Simulation summary

[rVV10] Hf2VS2Se4 (P-3m1): unit cell volume (Z = 1) = 208.8 Å³